Computed values

| Compound | Space group | Theory | Result |
|---|---|---|---|
| C₄Hf₃PY₂ | R3m | GGA-PBEsol | unit-cell volume (hexagonal axes, Z = 3) 434.9 Å³ |
| Ca₂N | R-3m | GGA-PBEsol | unit cell volume (hexagonal axes, Z = 3) 208.8 Å³ |
| Co₃CrO₆ | R3 | r²SCAN | unit-cell volume (hexagonal axes, 30 atoms) 262.5 Å³ |
| anti-CdCl2-type CY₂ | - | DFT-LDA | cell volume (hexagonal axes, 9 atoms) 194.6 Å³; volume per atom 21.62 Å³ |